{"formula": "FeWO4Cl", "sg": "P4/nmm", "xc": "r2SCAN+SOC", "magnetocrystalline anisotropy energy [meV per magnetic atom]": -0.82}